Computed values

compound & symmetry & functional & cell volume per atom [Å³ per atom] \\
\hline
rhombohedral RhCrS$_3$ & No. 148 & r2SCAN+rVV10 & 16.5 \\